First-principles data

* SrSnTe₂ (R-3m): r²SCAN+rVV10 constant-volume specific heat capacity at 298 K 0.213 J/g·K
* 15R-zinc monosulfide: DFT (r2SCAN) constant-volume specific heat capacity at 298 K 0.461 J/g·K
* CuCd₂(PO₄)₂ (P-1): DFT (r2SCAN) constant-volume specific heat capacity at 298 K 0.465 J/g·K
* In7GaP8 (F-43m): r²SCAN+rVV10 constant-volume specific heat capacity at 298 K 0.320 J/g·K